With r²SCAN+rVV10, we obtain for YTlTe$_2$ [No. 166] a bulk modulus B of 36 GPa. Calculations on cubic RbHgF$_3$(100) on top of cubic RuSi(100) with r²SCAN+rVV10 yield an interface separation energy of 2.36 J m⁻² and a shortest distance across the interface of 1.75 Å. Calculations on W$_2$Ba$_4$Na$_2$O$_{11}$ [No. 38] with HSE06 yield a computed bandgap of 4.85 eV. Calculations on Bi$_3$Se$_4$ [No. 166] with PBEsol with spin–orbit coupling yield an unscreened plasma frequency of 3.0 eV, an RMS Fermi speed of 0.51 ×10⁶ m/s, a D(E$_F$) including both spins of 0.38 per eV per atom, an electron-phonon interaction constant λ$_{el}$-ph of 0.70, an electron–phonon transport coupling constant λ$_{tr}$ of 0.71 and a phonon energy at 50% of the integrated transport EPC strength λ$_{tr}$ of 12 meV. Calculations on a (110)-oriented VLiSi$_2$O$_6$ clinopyroxene surface [No. 15] (d$_{slab}$ = 12.5 Å) with HSE06 yield a computed bandgap of 2.54 eV. With r²SCAN+rVV10, we obtain for InBi$_4$S$_7$ [No. 8] a mass density of 6.58 g/cm3, a formation energy with respect to competing phases of 76 meV/atom, a cohesive energy (E$_{coh}$) of 3.30 eV per atom and a N(E$_F$) of 0.38 per eV per atom. With r2SCAN, we obtain for Mn2AgAu6 [C2/m] a mean Bader charge on manganese atoms of 1.02 e, a mean Bader charge on silver atoms of 0.07 e and a mean Bader charge on gold atoms of -0.35 e. With SOGGA11, we obtain for NiNb [No. 123] (lattice parameters set to VNi values) a magnetic moment of 0.00 μ_B/atom. Calculations on Al$_3$Ga$_4$PdLa$_2$ [No. 115] with r2SCAN yield a CIE L* of 84, an a* of 0.00, a b* coordinate in CIELAB colour space of 6 and a chroma C* of 6. With r²SCAN+rVV10, we obtain for B-Si-Na-O glass (cation ratio B:Si:Na = 44:34:22) (remark: a learned potential made the glass) a mean Born charge of B of 2.11 e, a mean Born charge of Na of 1.07 e, a mean Born charge of O of -1.55 e and a mean Born charge of Si of 3.12 e. Calculations on IrMn$_3$Nb$_2$ [No. 194] with r2SCAN yield a principal component of the electric field gradient at the niobium site of 1.92 ×10²¹ V/m², an electric field gradient asymmetry η at the niobium nucleus of 0.68, a size of the Nb NMR quadrupolar coupling C$_Q$ of 14.9 MHz, a highest-frequency Nb NQR line of 2.39 MHz, a principal component of the electric field gradient at the manganese site of 2.65 ×10²¹ V/m² and an electric field gradient asymmetry η at the manganese nucleus of 0.13. Calculations on SnMgTl$_2$O$_6$ [No. 146] with r2SCAN yield a r2SCAN gap without SOC of 1.04 eV.